Simulation summary

According to DFT-r2SCAN, Cu2HgSnSe2S2 (space group C2) has an elastic constant C44 of 32.7 GPa, an elastic constant C55 of 20.1 GPa, an elastic constant C66 of 33.0 GPa, an elastic constant C15 of -8.5 GPa, an elastic constant C25 of 0.4 GPa and an elastic constant C35 of 7.7 GPa.

At the DFT-r2SCAN level, Ba3GaAlGe2 (space group Imm2) shows an elastic constant C11 of 87.2 GPa, an elastic constant C12 of 14.6 GPa, an elastic constant C13 of 17.1 GPa, an elastic constant C22 of 69.5 GPa, an elastic constant C23 of 23.3 GPa and an elastic constant C33 of 62.4 GPa.